Calculated properties

[rigid-ion Morse (force field)] Sn3GeO8 in R-3: unit cell volume (hexagonal axes) = 379.2 Å³, number of atoms in the cell = 36, volume per atom = 10.53 Å³
[r2SCAN] Co2NiZn in P4mm: volume of the conventional unit cell = 45.12 Å³, number of formula units Z = 1
[r2SCAN] SrZnSi2 in Pnma: volume of the unit cell = 656.3 Å³, number of atoms in the cell = 32
[SevenNet-0 (machine-learned potential)] TiSi3O8 in P3m1: volume of the conventional unit cell = 228.1 Å³, number of atoms in the cell = 12, volume per atom = 19.01 Å³